Calculated properties

ordered InGaTe<sub>1.5</sub>Se<sub>1.5</sub> (Cm, No. 8) was studied in AK13 (remark: doubtful), where its average high-frequency dielectric constant equals 7.760 and its directionally averaged long-wavelength refractive index equals 2.786.